Simulation summary

r²SCAN run on rock-salt cadmium oxide finished: root-mean-square displacement of Cd along one axis at 298 K = 0.077 Å, root-mean-square displacement of O along one axis at 298 K = 0.088 Å
HSE06+SOC run on Ba3YB9O18 (P63/m), CB electrons finished: absolute Seebeck coefficient S(T = 300 K) at doping level N = 1e+18 cm⁻³ = -413 μV/K, absolute Seebeck coefficient S(T = 300 K) at doping level N = 1e+19 cm⁻³ = -220 μV/K
r2SCAN shifted to the HSE06 gap run on NaInF3 (C2/m) finished: optical absorption edge at 1 μm⁻¹ (direct transitions only) = 4.59 eV, calculated absorption onset energy minus bandgap = 1.17 eV, optical absorption edge at 10 μm⁻¹ (direct transitions only) = 4.87 eV, 589 nm absorption coefficient due to k-conserving transitions = 0.00 per μm, theoretical maximum power conversion efficiency of a 0.5 μm thick solar cell from direct absorption = 0.0 %
rVV10 run on C4H12F4O2Se2Sn2 (P-1), +2.4% [100] uniaxial strain finished: conduction-band effective mass = 1.15 m_e